| Formula | Symmetry | observed | Theory | Result |
|---|---|---|---|---|
| Y3Ni2Ga2 | Pbcm | - | r2SCAN | energy above hull 20 meV/atom; cohesive energy 4.50 eV/atom; states at Fermi level 0.76 per eV per atom; unenhanced Sommerfeld coefficient 12.53 mJ/(mol K²); density 6.25 g/cm³ |
| Fe7C3 | P63mc | density = 7.61 g/cm³ (hexagonal, 300 K) | r2SCAN | energy above hull 200 meV/atom; cohesive energy 5.35 eV/atom; states at Fermi level 0.46 per eV per atom; unenhanced Sommerfeld coefficient 10.9 mJ/(mol K²); density 7.77 g/cm³ |
| SeZr2 | C2/m, #12 | - | r2SCAN | energy above hull 95 meV/atom; cohesive energy 5.60 eV/atom; states at Fermi level 0.78 per eV per atom; unenhanced Sommerfeld coefficient 5.52 mJ/(mol K²); density 6.33 g/cm³ |
| BFe2Mo | Cmcm, #63 | - | r2SCAN | energy above hull 93 meV/atom; cohesive energy 5.48 eV/atom; states at Fermi level 0.50 per eV per atom; unenhanced Sommerfeld coefficient 4.72 mJ/(mol K²); density 8.48 g/cm³ |
| C3W2Zr2 | C2/m, #12 | - | r2SCAN | energy above hull 37 meV/atom; cohesive energy 7.75 eV/atom; states at Fermi level 0.38 per eV per atom; unenhanced Sommerfeld coefficient 6.37 mJ/(mol K²); density 10.59 g/cm³; formation energy with spin-orbit coupling -0.576 eV/atom |
| B2Mg2Ru5Si | P4/mbm, #127 | - | r2SCAN | energy above hull 32 meV/atom; cohesive energy 5.55 eV/atom; states at Fermi level 0.67 per eV per atom; unenhanced Sommerfeld coefficient 15.8 mJ/(mol K²); density 8.06 g/cm³ |
| CLa4Sb2 | I4/mmm, #139 | - | r²SCAN+rVV10 | energy above hull 76 meV/atom; cohesive energy 5.25 eV/atom; states at Fermi level 0.81 per eV per atom; unenhanced Sommerfeld coefficient 13.44 mJ/(mol K²); density 6.28 g/cm³; formation energy with spin-orbit coupling -0.931 eV/atom |
| WFePd4 | P4/mmm | - | r2SCAN | energy above hull 35 meV/atom; cohesive energy 4.93 eV/atom; states at Fermi level 0.59 per eV per atom; unenhanced Sommerfeld coefficient 8.34 mJ/(mol K²); density 12.62 g/cm³; formation energy with spin-orbit coupling -0.086 eV/atom |